NbWCN (P3m1) / PET-MAD-S 1.6 (machine-learned potential) / cell volume (Z = 2): 86.72 Å³
Mn₃TeS₂ (Cmcm) / DFT-r2SCAN / cell volume (Z = 4): 470.2 Å³
LaYPo₂ (P4/mmm) / DFT-HSE06 / cell volume (Z = 1): 135.6 Å³ / volume per atom: 33.91 Å³
V8AlGe2 (C2/m) / DFT-r2SCAN / cell volume: 302.5 Å³ / number of formula units Z: 2
NH₄MnPO₄·H₂O (Pmn2₁) / r2SCAN+U+rVV10 / cell volume (Z = 2): 242.2 Å³
BaCa₂MgSi₂O₈ (P3̄) / DFT-PBEsol / cell volume (Z = 1): 172.1 Å³
Ga₄Al₂AsSb₅ (C2) / DFT-PBEsol / cell volume: 663.5 Å³ / number of formula units Z: 2 / volume per atom: 27.65 Å³
PuIr₃B₂ (P6/mmm) / DFT-PBEsol / cell volume: 79.07 Å³ / number of atoms in the cell: 6 / volume per atom: 13.18 Å³
Sn₂PbCd₂S₅ (C2/m) / DFT-HSE06 / cell volume (Z = 2): 469.6 Å³
Pd₆NiGa (P4/mmm) / optPBE-vdW / cell volume: 118.6 Å³ / number of atoms in the cell: 8
TaSb (P2₁3) / mBEEF / cell volume: 153.2 Å³ / number of formula units Z: 4
Ce₄N₂Se₃ (C2/c) / DFT-r2SCAN / cell volume: 875.5 Å³ / number of formula units Z: 4 / volume per atom: 24.32 Å³
KInS₂ (R3̄m) / DFT-r2SCAN / cell volume (hexagonal axes): 288.5 Å³ / number of formula units Z: 3
Rh₂ZnAl (Fm3̄m) / DFT-r2SCAN / cell volume: 211.4 Å³ / number of formula units Z: 4 / volume per atom: 13.21 Å³
Ga2AlP3 (P3m1) / DFT-PBEsol / cell volume: 123.6 Å³ / number of formula units Z: 1
Ru₂FeNiAl₄ (P4mm) / DFT-HSE06 / cell volume (Z = 1): 103.2 Å³
Gd₂Ni₂In (Cmmm) / DFT-r2SCAN / cell volume: 207.2 Å³ / number of atoms in the cell: 10 / volume per atom: 20.72 Å³
MgNbF₆ (C2/m) / DFT-r2SCAN / cell volume (Z = 2): 231.4 Å³
InAlGa2S6 (Cm) / MACE-MPA-0 (machine-learned potential) / cell volume: 417.7 Å³ / number of formula units Z: 2
Ge₅Si₂C (Cmm2) / AM05 / cell volume (Z = 2): 304.1 Å³
LiMn3O6 (P2/m) / r2SCAN+U / cell volume (20 atoms): 242.8 Å³ / volume per atom: 12.14 Å³
wurtzite CdTe (P63mc) / PET-MAD-S 1.6+D3(BJ) (machine-learned potential) / cell volume: 138.2 Å³ / number of atoms in the cell: 4 / volume per atom: 34.56 Å³
Ca5VP4 (Cm) / DFT-r2SCAN / cell volume: 3982 Å³ / number of formula units Z: 16
PtNiSi₂ (Pmc2₁) / DFT-PBE / cell volume (Z = 2): 110.1 Å³ / volume per atom: 13.76 Å³
C₁₉H₁₃ClO₂ (P2₁) / r2SCAN+rVV10 / cell volume: 678.3 Å³ / number of atoms in the cell: 70
MgCdO₂ (I4̄2d) / DFT-HSE06 / cell volume: 221.6 Å³ / number of atoms in the cell: 16 / volume per atom: 13.85 Å³
beta-tungsten diphosphide / DFT-r2SCAN / cell volume: 177.4 Å³ / number of formula units Z: 4
fluorite-type cobalt disilicide (Fm3̄m) / DFT-PBEsol / cell volume: 149.9 Å³ / number of atoms in the cell: 12
CaMgLa₄Se₅S (Pm) / DFT-r2SCAN / cell volume: 316.8 Å³ / number of formula units Z: 1 / volume per atom: 26.40 Å³
BiCd2O2(PO4) (Cmc21) / DFT-r2SCAN / cell volume (Z = 4): 543.6 Å³
InAlBSb₃ (Pmn2₁) / DFT-r2SCAN / cell volume: 322.9 Å³ / number of atoms in the cell: 12 / volume per atom: 26.91 Å³
Ca₆Ag₂In (Immm) / DFT-r2SCAN / cell volume: 1134 Å³ / number of formula units Z: 4